{"compound": "monoclinic HfO2", "system": "Hf-site Si paired with Hf-site Sc", "method": "r2SCAN meta-GGA", "pairing energy for Sc_Hf′ + Si_Hf^• -> (Sc_Hf-Si_Hf)^× (positive if bound) [eV]": 0.57, "pairing energy for Sc_Hf′ + Si_Hf^× -> (Sc_Hf-Si_Hf)′ (positive if bound) [eV]": 0.26, "pairing energy for Sc_Hf′ + Si_Hf′ -> (Sc_Hf-Si_Hf)′′ (positive if bound) [eV]": 0.15}